Cs2SiAs2 [Ibam] | diffusion Monte Carlo on cohesion (with LDA's fixed nodes, against r²SCAN) | DMC correction to the cohesive energy: 0.02 eV/atom